Calculated properties

Compound & Space group & Theory & Result \\
\hline
Ag$_8$Cu$_7$Al & P3m1, no. 156 & EAM (force field) & cell volume (Z = 1) 242.2 Å³; volume per atom 15.14 Å³ \\
La$_2$BeSi$_3$ & P$\bar{6}$m2, no. 187 & r2SCAN & unit cell volume 125.7 Å³; number of atoms in the cell 6 \\
SrGa$_2$O$_4$ & Pnma, no. 62 & r2SCAN & unit cell volume (Z = 4) 307.7 Å³; volume per atom 10.99 Å³ \\
YAu$_3$ & Pm$\bar{3}$m, no. 221 & LDA & unit cell volume 76.49 Å³; number of formula units Z 1; volume per atom 19.12 Å³ \\
MoBiAs & C2/m, no. 12 & r2SCAN & cell volume (Z = 4) 279.2 Å³; volume per atom 23.27 Å³ \\
NaI$_3$O$_8$ & P$\bar{4}$, no. 81 & r2SCAN & cell volume V 383.4 Å³; number of formula units Z 2; volume per atom 15.98 Å³ \\
Tl$_2$O$_6$BrCl & R3m, no. 160 & PBEsol & cell volume V (hexagonal axes) 522.3 Å³; number of formula units Z 3; volume per atom 17.41 Å³ \\
RuSi & Fm$\bar{3}$m, no. 225 & PBEsol & volume of the unit cell (8 atoms) 114.7 Å³; volume per atom 14.34 Å³ \\
cubic Laves phase NaPt$_2$ & - & WC & unit cell volume 421.3 Å³; number of formula units Z 8; volume per atom 17.55 Å³ \\
HfRh$_2$Cu & P4/mmm, no. 123 & PBEsol & unit cell volume 57.26 Å³; number of formula units Z 1 \\
Sn2Si3C5 & R3m & PBEsol & unit cell volume (hexagonal axes) 387.7 Å³; number of formula units Z 3 \\
Bi$_2$IrTe$_5$ & C2/m, no. 12 & r²SCAN+rVV10 & unit cell volume (144 atoms) 4409 Å³ \\